Calculated properties

## SrCaNi4 in F-43m
r2SCAN + spin-orbit coupling results
orbital contribution to the Ni magnetic moment with spins oriented along the a axis: 0.018 μB

## Heusler Co2TiAl in Fm-3m
r2SCAN + spin-orbit coupling results
cobalt orbital moment m_orb for S ∥ c: 0.032 μB

## Ag2PdF7 in C2/c
r2SCAN + spin-orbit coupling results
orbital moment of Ag with magnetisation in the [1 0 −0.35] direction: 0.017 μB
orbital moment of Pd with magnetisation in the [1 0 −0.35] direction: 0.002 μB
Ag orbital moment for magnetization along the b axis: 0.076 μB
Pd orbital moment for magnetization along the b axis: 0.002 μB

## Ti5TaCo4 in P4/mmm
r2SCAN + spin-orbit coupling results
orbital contribution to the Ta magnetic moment with spins oriented along the a axis: 0.006 μB

## SrCo2GaN in Cmcm
r2SCAN + spin-orbit coupling results
orbital contribution to the Co magnetic moment with spins oriented along the a axis: 0.069 μB

## Zr2FeRu in Fm-3m
r2SCAN + spin-orbit coupling results
ruthenium orbital moment m_orb for S ∥ c: 0.004 μB
orbital contribution to the Ru magnetic moment with spins oriented along the a axis: 0.003 μB